Computed values

* Fe2Na2Cl7 (space group P2_1): r²SCAN+U+rVV10 mean atomic volume 26.6 Å³/atom
* CrV3Zr4Ge4 (space group C2/m), pressurized to 10 GPa: r²SCAN+rVV10 mean atomic volume 15.7 Å³/atom
* SeS (selenium monosulfide) (space group P1): HSE06+D3 mean atomic volume 29.0 Å³/atom
* AlInCu2O4 (space group C2/m): PBEsol mean atomic volume 11.8 Å³/atom